Simulation summary

| crystal | symmetry | functional | remark | result |
|---|---|---|---|---|
| CsInSe | P4/nmm | SCAN | - | volume of the conventional unit cell (Z = 2) 229.9 Å³; volume per atom 38.32 Å³ |
| Tl3Mg2ZnF9 | P-3m1 | r²SCAN | - | volume of the conventional unit cell 205.8 Å³; number of formula units Z 1; volume per atom 13.72 Å³ |
| Sb2SO6 | C2/c | r²SCAN | doubtful: two programs disagree under PBEsol | volume of the conventional unit cell 513.1 Å³; number of formula units Z 4; volume per atom 14.25 Å³ |
| BaHOAt | C2/m | HSE | - | volume of the conventional unit cell 471.5 Å³; number of atoms in the cell 16 |
| Mg₂Ni₂Ge₃ | C2/m | r²SCAN | - | volume of the conventional unit cell (Z = 2) 215.2 Å³; volume per atom 15.37 Å³ |
| potassium hexafluorotantalate | R3̄ | GGA-PBEsol | - | volume of the conventional unit cell (hexagonal axes, 24 atoms) 566.8 Å³; volume per atom 23.62 Å³ |
| NbPt | Pmma | HSE | - | volume of the conventional unit cell 64.08 Å³; number of atoms in the cell 4 |
| Cs3K2CuSb2 | C2/m | GGA-PBEsol | - | volume of the conventional unit cell 617.7 Å³; number of formula units Z 2 |
| sodium metaaluminate | Fd3̄m | PW91 | - | volume of the conventional unit cell (Z = 8) 518.4 Å³ |
| Cu₅Au₆ | Immm | r²SCAN | - | volume of the conventional unit cell 336.4 Å³; number of atoms in the cell 22 |
| Sn₃S₃Se₂Te | P3m1 | vdW-DF3-opt2 | - | volume of the conventional unit cell (9 atoms) 227.6 Å³ |
| HfTiSbP | P3̄m1 | r²SCAN | - | volume of the conventional unit cell (8 atoms) 154.3 Å³ |
| InAl3C3 | P-6m2 | DFT-LDA | - | volume of the conventional unit cell 92.39 Å³; number of formula units Z 1 |
| BaBi₂SnS₆ | R3 | r2SCAN+rVV10 | - | volume of the conventional unit cell (hexagonal axes) 817.8 Å³; number of formula units Z 3 |
| NaV₂SiO₆ | C2 | r2SCAN+U | - | volume of the conventional unit cell (Z = 4) 457.6 Å³ |
| MgAg₂Al₂ | C2/m | HSE | - | volume of the conventional unit cell (Z = 2) 177.7 Å³ |
| MgSc2S4 | Fd-3m | r²SCAN | - | volume of the conventional unit cell (56 atoms) 1212 Å³; volume per atom 21.64 Å³ |
| Ni₂SbTe₂ | P6₃/mmc | r²SCAN | - | volume of the conventional unit cell 217.0 Å³; number of atoms in the cell 10; volume per atom 21.70 Å³ |
| LiEu₂CuN₂ | P4₂/mnm | r²SCAN | - | volume of the conventional unit cell 194.9 Å³; number of atoms in the cell 12 |
| ZrAl26B54 | P6/mmm | r²SCAN | - | volume of the conventional unit cell 692.6 Å³; number of atoms in the cell 81; volume per atom 8.550 Å³ |
| Ti₅Sn₃ | P6₃/mcm | r2SCAN+rVV10 | - | volume of the conventional unit cell 300.8 Å³; number of formula units Z 2 |
| MnRhP | F4̄3m | r²SCAN | - | volume of the conventional unit cell 182.8 Å³; number of formula units Z 4 |
| La₃Co₃Sb | P6₃/m | r²SCAN | doubtful | volume of the conventional unit cell (Z = 2) 348.1 Å³ |
| Rh3S8 | R-3 | r²SCAN | - | volume of the conventional unit cell (hexagonal axes, 33 atoms) 551.4 Å³ |
| MoW3O8 | Pm-3m | HSE | - | volume of the conventional unit cell 118.6 Å³; number of atoms in the cell 12 |
| L12 LaSn3 | Pm-3m | GGA-PBE | - | volume of the conventional unit cell (Z = 1) 112.0 Å³ |
| Na₄Li₂PtAs₄ | P4/mnc | r2SCAN+rVV10 | - | volume of the conventional unit cell 400.2 Å³; number of atoms in the cell 22; volume per atom 18.19 Å³ |
| Zr₂Co₂Ag | P4/mbm | GGA-PBEsol | - | volume of the conventional unit cell 157.7 Å³; number of atoms in the cell 10 |
| Zn₄SSe₂Te | P3m1 | r²SCAN | - | volume of the conventional unit cell 186.5 Å³; number of formula units Z 1 |
| Li₆GeWS₈ | P4̄2m | PET-MAD-S 1.6 (machine-learned potential) | - | volume of the conventional unit cell (16 atoms) 428.0 Å³ |
| LuScO₂ | R3̄m | r2SCAN+rVV10 | - | volume of the conventional unit cell (hexagonal axes, Z = 3) 188.6 Å³ |
| rutile SnO2 | P42/mnm | DFT-LDA | - | volume of the conventional unit cell 70.33 Å³; number of atoms in the cell 6 |